First-principles data

Na$_2$CeHfTe$_4$ (P2/m, no. 10)
functional: r2SCAN+rVV10
hull distance: 62 meV per atom
cohesive energy per atom: 4.15 eV atom⁻¹
total density of states (TDOS) at E$_F$: 0.48 per eV per atom
bare Sommerfeld coefficient: 9.04 mJ/(mol K²)
ρ$_{calc}$: 5.99 g/cm^3
formation energy with SOC: -1.220 eV atom⁻¹

magnesium tetraboride (MgB$_4$) (Pnma, no. 62)
functional: DFT (r2SCAN)
S$_{vib}$ at 50 K: 1.0 J/(mol K)
S$_{vib}$ at 100 K: 7.5 J/(mol K)
S$_{vib}$ at 200 K: 27.0 J/(mol K)
S$_{vib}$ at 298 K: 49.5 J/(mol K)
S$_{vib}$ at 600 K: 110.5 J/(mol K)
S$_{vib}$ at 1000 K: 167.0 J/(mol K)
observed: standard entropy 51.9 J/(mol K) (298 K)

Yb$_4$(AsO$_2$)$_2$(AsO$_3$)(AsO$_4$) (P1, no. 1)
functional: DFT (r2SCAN)
hull distance: 201 meV per atom
cohesive energy per atom: 4.90 eV atom⁻¹
total density of states (TDOS) at E$_F$: 0.65 per eV per atom
bare Sommerfeld coefficient: 28.9 mJ/(mol K²)
ρ$_{calc}$: 7.15 g/cm^3
formation energy with SOC: -2.241 eV atom⁻¹

MgSc2Pd3 (P4/mmm)
functional: PBEsol+DMFT
Sommerfeld coefficient γ: 7.140 mJ/(mol K²)

Ti$_3$TaN (Pm$\bar{3}$m, no. 221)
functional: PBEsol+DMFT
Sommerfeld coefficient γ: 7.470 mJ/(mol K²)

CdSe (Fm-3m)
functional: DFT-PBEsol
mean linear expansion coefficient α at room temperature: 20.80 ppm/°C
average Grüneisen parameter at room temperature: 2.471
heat capacity at room temperature under constant pressure: 51.40 J/(mol K)
S at 298.15 K: 90.44 J/(mol K)
observed: CdSe (P63mc): linear thermal expansion coefficient 3.8 10⁻⁶/K (300 K); CdSe (hexagonal, P63mc): standard entropy 83.3 J/(mol K) (298 K); CdSe (wurtzite, P63mc): heat capacity 48.8 J/(mol K) (298 K)

ErTiSi (P4/nmm)
functional: r2SCAN+DMFT at 600 K with a fixed double counting
remark: 4f levels left out
relative DMFT spectral weight of the magnetic ions at the poorer gap edge (taken as 0 for no gap or a gap set by a wide band): 0.00 %
electronic heat capacity coefficient by DMFT: 8.31 mJ/(mol K²)

ZnMn$_2$S$_4$ (Fd$\bar{3}$m, no. 227)
functional: DFT (r2SCAN)
C$_V$ at 50 K: 36.4 J/(mol K)
C$_V$ at 100 K: 93.8 J/(mol K)
C$_V$ at 200 K: 144.9 J/(mol K)
C$_V$ at 298 K: 159.6 J/(mol K)
C$_V$ at 600 K: 170.8 J/(mol K)
C$_V$ at 1000 K: 172.9 J/(mol K)

Hf2Nb2CN3 (Pmmm)
functional: DFT (r2SCAN)
wavenumber of the lowest-lying optical phonon at the Brillouin zone centre (negative if imaginary): 103.5 cm^-1
mean linear expansion coefficient α at room temperature: 5.909 ppm/°C
average Grüneisen parameter at room temperature: 1.773
heat capacity at room temperature under constant pressure: 159.76 J/(mol K)
S at 298.15 K: 172.56 J/(mol K)

Sr$_2$MgAg$_3$Al$_4$ (P$\bar{4}$m2, no. 115)
functional: DFT (r2SCAN)
hull distance: 67 meV per atom
cohesive energy per atom: 3.04 eV atom⁻¹
total density of states (TDOS) at E$_F$: 0.51 per eV per atom
bare Sommerfeld coefficient: 12.1 mJ/(mol K²)
ρ$_{calc}$: 4.63 g/cm^3

Cs$_2$Li$_2$ThTe$_4$ (C2/m, no. 12)
functional: r2SCAN+rVV10
C$_V$ at 50 K: 118.8 J/(mol K)
C$_V$ at 100 K: 168.3 J/(mol K)
C$_V$ at 200 K: 203.4 J/(mol K)
C$_V$ at 298 K: 214.2 J/(mol K)
C$_V$ at 600 K: 221.4 J/(mol K)
C$_V$ at 1000 K: 223.2 J/(mol K)

Ba$_6$CeO$_8$ (Fm$\bar{3}$m, no. 225)
functional: DFT (r2SCAN)
C$_V$ at 50 K: 110 J/(mol K)
C$_V$ at 100 K: 218 J/(mol K)
C$_V$ at 200 K: 310 J/(mol K)
C$_V$ at 298 K: 342 J/(mol K)
C$_V$ at 600 K: 366 J/(mol K)
C$_V$ at 1000 K: 370 J/(mol K)

Sc$_2$HfGe$_2$ (P4/mbm, no. 127)
functional: DFT (r2SCAN)
hull distance: 96 meV per atom
cohesive energy per atom: 5.21 eV atom⁻¹
total density of states (TDOS) at E$_F$: 0.84 per eV per atom
bare Sommerfeld coefficient: 9.85 mJ/(mol K²)
ρ$_{calc}$: 6.98 g/cm^3
formation energy with SOC: -0.773 eV atom⁻¹

Mn3B4 (Immm), -1% biaxial strain in the (010) plane
functional: PBEsol+DMFT
Sommerfeld coefficient γ: 58.177 mJ/(mol K²)

Ba2PdRhO6 (C2/m)
functional: DFT (r2SCAN)
hull distance: 51 meV per atom
cohesive energy per atom: 4.78 eV atom⁻¹
total density of states (TDOS) at E$_F$: 0.42 per eV per atom
bare Sommerfeld coefficient: 9.9 mJ/(mol K²)
ρ$_{calc}$: 6.97 g/cm^3

Pd$_3$Ni (P6$_3$/mmc, no. 194)
functional: PBEsol+DMFT
Sommerfeld coefficient γ: 17.076 mJ/(mol K²)

ordered CdAs$_{1.25}$P$_{0.75}$ (P2, no. 3)
functional: PET-OMAD-S (machine-learned potential)
mean linear expansion coefficient α at room temperature: 9.362 ppm/°C
average Grüneisen parameter at room temperature: 0.726
heat capacity at room temperature under constant pressure: 70.17 J/(mol K)
S at 298.15 K: 110.13 J/(mol K)

Rb$_2$Pt(IO$_3$)$_6$ (R$\bar{3}$, no. 148)
functional: DFT (r2SCAN)
C$_V$ at 50 K: 146 J/(mol K)
C$_V$ at 100 K: 286 J/(mol K)
C$_V$ at 200 K: 440 J/(mol K)
C$_V$ at 298 K: 526 J/(mol K)
C$_V$ at 600 K: 624 J/(mol K)
C$_V$ at 1000 K: 653 J/(mol K)

Cr$_2$HfS$_4$ (C2/m, no. 12)
functional: DFT (r2SCAN)
C$_V$ at 50 K: 32.9 J/(mol K)
C$_V$ at 100 K: 88.2 J/(mol K)
C$_V$ at 200 K: 142.1 J/(mol K)
C$_V$ at 298 K: 158.2 J/(mol K)
C$_V$ at 600 K: 170.1 J/(mol K)
C$_V$ at 1000 K: 172.9 J/(mol K)

Hf$_3$Co$_4$P$_4$ (Immm, no. 71)
functional: DFT (r2SCAN)
hull distance: 71 meV per atom
cohesive energy per atom: 5.65 eV atom⁻¹
total density of states (TDOS) at E$_F$: 0.24 per eV per atom
bare Sommerfeld coefficient: 6.3 mJ/(mol K²)
ρ$_{calc}$: 10.39 g/cm^3
formation energy with SOC: -0.961 eV atom⁻¹

PbNbS$_3$ (Pm$\bar{3}$m, no. 221)
functional: PBEsol+DMFT
Sommerfeld coefficient γ: 4.905 mJ/(mol K²)

Mo$_2$HfVN$_4$ (R3m, no. 160)
functional: PBEsol+DMFT
Sommerfeld coefficient γ: 14.392 mJ/(mol K²)

TlAuSnTe$_2$ (P2/c, no. 13)
functional: r2SCAN+rVV10
hull distance: 57 meV per atom
cohesive energy per atom: 3.12 eV atom⁻¹
total density of states (TDOS) at E$_F$: 0.07 per eV per atom
bare Sommerfeld coefficient: 0.85 mJ/(mol K²)
ρ$_{calc}$: 7.93 g/cm^3
formation energy with SOC: -0.161 eV atom⁻¹

BaRhPtGe$_2$ (I$\bar{4}$m2, no. 119)
functional: DFT (r2SCAN)
hull distance: 47 meV per atom
cohesive energy per atom: 4.97 eV atom⁻¹
total density of states (TDOS) at E$_F$: 0.43 per eV per atom
bare Sommerfeld coefficient: 5.05 mJ/(mol K²)
ρ$_{calc}$: 8.77 g/cm^3
formation energy with SOC: -0.780 eV atom⁻¹

RuOs2Al2Ge3 (P-4n2)
functional: r2SCAN, harmonic, at constant volume
r2SCAN harmonic phonon heat capacity at 298 K: 180.0 J/(mol K)

LiNi (R-3m)
functional: PBEsol+DMFT
Sommerfeld coefficient γ: 11.428 mJ/(mol K²)

ψ-Au$_3$In$_2$
functional: DFT (r2SCAN)
hull distance: 7 meV per atom
cohesive energy per atom: 3.23 eV atom⁻¹
total density of states (TDOS) at E$_F$: 0.26 per eV per atom
bare Sommerfeld coefficient: 3.05 mJ/(mol K²)
ρ$_{calc}$: 12.85 g/cm^3
formation energy with SOC: -0.223 eV atom⁻¹

La$_3$Ag$_4$Sn$_4$ (Immm, no. 71)
functional: DFT (r2SCAN)
hull distance: 0.0 meV per atom
cohesive energy per atom: 3.95 eV atom⁻¹
total density of states (TDOS) at E$_F$: 0.25 per eV per atom
bare Sommerfeld coefficient: 6.4 mJ/(mol K²)
ρ$_{calc}$: 7.87 g/cm^3
formation energy with SOC: -0.647 eV atom⁻¹

HfTiVSe$_6$ (Cm, no. 8), ε_[010] = -3%, uniaxial
functional: PBEsol+DMFT
Sommerfeld coefficient γ: 28.260 mJ/(mol K²)

Heusler Rh2CuSn (Fm-3m)
functional: DFT (r2SCAN)
S$_{vib}$ at 50 K: 11.6 J/(mol K)
S$_{vib}$ at 100 K: 44.0 J/(mol K)
S$_{vib}$ at 200 K: 98.8 J/(mol K)
S$_{vib}$ at 298 K: 135.6 J/(mol K)
S$_{vib}$ at 600 K: 203.6 J/(mol K)
S$_{vib}$ at 1000 K: 254.0 J/(mol K)

Pd$_8$Bi$_4$Se (Pmm2, no. 25)
functional: DFT (r2SCAN)
hull distance: 95 meV per atom
cohesive energy per atom: 3.62 eV atom⁻¹
total density of states (TDOS) at E$_F$: 0.64 per eV per atom
bare Sommerfeld coefficient: 19.5 mJ/(mol K²)
ρ$_{calc}$: 11.63 g/cm^3
formation energy with SOC: -0.148 eV atom⁻¹

CeAcSbO2 (I4mm)
functional: DFT (r2SCAN)
hull distance: 9 meV per atom
cohesive energy per atom: 6.06 eV atom⁻¹
total density of states (TDOS) at E$_F$: 0.50 per eV per atom
bare Sommerfeld coefficient: 5.85 mJ/(mol K²)
ρ$_{calc}$: 7.58 g/cm^3
formation energy with SOC: -2.921 eV atom⁻¹